Task: estimate the SevenNet-0 (machine-learned potential) result for the (100) face of Au3 Lu1 in Pmmn, orthorhombic (9.8 Å film).
Answer: surface energy per unit area 0.80 J/m²

Q: What does DFT-r2SCAN give for the (100) face of Ag3 F8 in P21/c, monoclinic?
A: The surface energy per unit area is 0.30 J/m².

Task: estimate the DFT (LDA) result for the (130) surface of MoCr3 in Cmcm (no spin).
Answer: surface energy per unit area 3.62 J/m²

Task: estimate the DFT (LDA) result for the (001) surface of CdO in Fm-3m (21.2 Å film) (remark: doubtful: it includes the strain energy of another functional's geometry).
Answer: surface energy per unit area 0.90 J/m²
In experiments on CdO (Fm-3m), the mean surface energy is 0.5 J/m² (rough surface enthalpy from heat of dissolution of powder, heat of solution calorimetry).

Task: estimate the DFT-r2SCAN result for the (10-17) face of B2 O6 Sr1 Zr1 in R-3, rhombohedral (remark: perhaps lowered by a distortion).
Answer: surface energy per unit area 0.79 J/m²

Task: estimate the r2SCAN+rVV10 result for the (201) surface of Rh3Ga4 in P4/mmm.
Answer: surface energy per unit area 1.60 J/m²

Task: estimate the DFT-r2SCAN result for the (111) face of antiperovskite Ti3AlN (outermost layer a half layer of N, subsurface Ti3Al).
Answer: surface energy per unit area 2.29 J/m²

Task: estimate the DFT-r2SCAN result for the (110) face of Cd1 Hf2 Rh3 in P4/mmm, tetragonal.
Answer: surface energy per unit area 1.63 J/m²

Q: What does DFT-r2SCAN give for the (0001) surface of Cu2NiMn3O8 in R-3m (ending in half a plane of Ni over Cu)?
A: The surface energy per unit area is 1.17 J/m².

Q: What does DFT-r2SCAN give for the (100) face of Ba3 Ga4 O9 in P-1, triclinic (outermost layer O, subsurface Ba, Ba, O and O)?
A: The surface energy per unit area is 0.68 J/m².

Q: What does DFT-r2SCAN give for the (111) face of C15 Laves phase BaPd2 (another cut)?
A: The surface energy per unit area is 0.85 J/m².

Q: What does r2SCAN+rVV10 give for the (102) surface of AgZn2InS4 in I-42m?
A: The surface energy per unit area is 0.62 J/m².

Q: What does DFT-r2SCAN give for the (103) face of Cu1 V1 in P4/nmm, tetragonal?
A: The surface energy per unit area is 2.26 J/m².

Q: What does r2SCAN+rVV10 give for the (100) face of Mg3 Mn1 O4 in I4/mmm, tetragonal (4.3 Å film) (remark: not the ground state; doubtful: it includes the strain energy of another functional's geometry)?
A: The surface energy per unit area is 1.12 J/m².

Task: estimate the r2SCAN+rVV10 result for the (10-11) face of As2 Ca1 In2 in R-3m, rhombohedral (outermost layer a half layer of Ca, subsurface As).
Answer: surface energy per unit area 0.92 J/m²

Task: estimate the DFT-r2SCAN result for the (116) face of Al2 In1 Pd5 in I4/mmm, tetragonal.
Answer: surface energy per unit area 1.43 J/m²